Simulation summary

Task: estimate the r2SCAN result for Pt2ZnIn2 [P-3m1].
Answer: maximum ρλ over the transport axes 15.6 ×10⁻¹⁶ Ω m²

Q: What does r2SCAN give for Pt7Ag4 [C2/m]?
A: The maximum ρλ over the transport axes is 20.8 ×10⁻¹⁶ Ω m².